Ir2Rh [Immm, no. 71] was studied in DFT (r2SCAN), where its energy of formation equals -0.03 eV/atom.
Within MACE-MPA-0 (a learned potential that was trained on PBE), at its own relaxed structure and not DFT's, monoclinic GaTe [C2/m, no. 12] is found to have an energy of formation of -0.38 eV/atom. Experiment gives GaTe (C2/m) a formation enthalpy of -78 kJ/mol (298 K, calorimetry).
Ga2Ti2O7 [C2/m] was studied in DFT (r2SCAN), where its energy of formation equals -2.68 eV/atom.
Within optPBE-vdW, Mo2RuIr5Al4 [I4/mmm] is found to have an energy of formation of -0.70 eV/atom.
AuNbTa4 [Amm2, no. 38] was studied in hybrid DFT (HSE06), where its energy of formation equals -0.05 eV/atom.
Sm3CBr5 [P-1, no. 2] was studied in r²SCAN+rVV10, where its energy of formation equals -1.83 eV/atom.
AgMg2AlSe4 [I-42m] was studied in PET-OMAD-S (machine-learned potential), where its energy of formation equals -0.89 eV/atom.
Within DFT (r2SCAN), Sr4AgSn [C2/c] is found to have an energy of formation of -0.39 eV/atom.
Within BEEF-vdW, Zn2HgPbTe4 [P3m1, no. 156] is found to have an energy of formation of -0.26 eV/atom.
Within DFT (LDA), NaLiTiCrSe4 [P2] (2 + 2 superlattice) (remark: doubtful: it includes the strain energy of another functional's geometry) is found to have an energy of formation of -0.92 eV/atom.
Within r²SCAN+rVV10, In2BiSe4I [Pnma, no. 62] is found to have an energy of formation of -0.61 eV/atom.
Within DFT (r2SCAN), As2O5 [C2/c, no. 15] (remark: doubtful) is found to have an energy of formation of -1.17 eV/atom. Experimentally, As2O5 (P212121) has a formation enthalpy of -221.1 kcal/mol (298 K).
RuIrCo [P3m1] was studied in RPA@PBEsol (remark: doubtful: it includes the strain energy of another functional's geometry), where its energy of formation equals 0.02 eV/atom.
Cr3Ti3O [Fd-3m, no. 227] was studied in DFT (PBEsol), where its energy of formation equals -0.88 eV/atom.
Ga4PtLa [Cmcm, no. 63] was studied in DFT (r2SCAN), where its energy of formation equals -0.74 eV/atom.
RbBrCl2 [R-3m, no. 166] was studied in DFT (r2SCAN), where its energy of formation equals -1.25 eV/atom. As measured, RbBrCl2 (phase not stated) has a formation enthalpy of -116.2 kcal/mol (298 K).
GaAlN2 [P3m1] (P3m1 order with 12% unlike pairs) was studied in LAK (remark: doubtful: it includes the strain energy of another functional's geometry), where its energy of formation equals -1.14 eV/atom.
Within DFT (r2SCAN), SrCa2PdPt8 [R-3m] is found to have an energy of formation of -0.79 eV/atom.
Pd6Cd2B [Fm-3m, no. 225] was studied in hybrid DFT (HSE06) (remark: doubtful: it includes the strain energy of another functional's geometry), where its energy of formation equals -0.55 eV/atom.
Within SCAN+rVV10, Ir4YMg [F-43m, no. 216] is found to have an energy of formation of -0.67 eV/atom.
Within DFT (r2SCAN), GdBi2O4Cl [P4/mmm] is found to have an energy of formation of -2.19 eV/atom.
SnCu6 [P3, no. 143] was studied in DFT (r2SCAN), where its energy of formation equals 0.03 eV/atom.
Nb12P7 [P-6, no. 174] was studied in DFT (r2SCAN), where its energy of formation equals -0.96 eV/atom.
rocksalt DySb was studied in r²SCAN+rVV10, where its energy of formation equals -1.39 eV/atom.
Within r²SCAN+rVV10, PaRbS2 [R-3m, no. 166] is found to have an energy of formation of -1.71 eV/atom.
Within DFT (r2SCAN), a random alloy of Gd3Bi0.25Sb0.75O3 [C2/m] is found to have an energy of formation of -3.01 eV/atom.
Within DFT (r2SCAN), Pb2HgSnSe2S2 [Pm] (remark: doubtful: it includes the strain energy of another functional's geometry) is found to have an energy of formation of -0.44 eV/atom.
AlSc2In3N6 [P3m1] was studied in DFT (LDA) (remark: doubtful: it includes the strain energy of another functional's geometry), where its energy of formation equals -0.95 eV/atom.
rutile CoF2 was studied in r²SCAN+D3 (remark: D3 may have made this false), where its energy of formation equals -2.24 eV/atom. As measured, CoF2 (P42/mnm) has a formation enthalpy of -692 kJ/mol (single crystal, 298 K).
Within r²SCAN+rVV10, Pt3Ta2Te5 [Pnma, no. 62] (spin polarization neglected) is found to have an energy of formation of -0.43 eV/atom.
Sr3IrAg [C2/m] was studied in DFT (r2SCAN), where its energy of formation equals -0.22 eV/atom.
Pb4TlSe5 [I4/mmm, no. 139] was studied in r²SCAN+rVV10, where its energy of formation equals -0.60 eV/atom.